DFT results

Compound, Space group, Method, E_vac − E_VBM (HSE06) [eV], HSE06 electron affinity of the most stable surface [eV]
Li2BeSiO4(010) surface, Pc, "HSE06, as a correction to r2SCAN+rVV10", 7.90, -0.18
Cd3(OH)2Cl4(0001) surface, R-3m, "HSE06, as a correction to r2SCAN+rVV10", 9.01, 7.10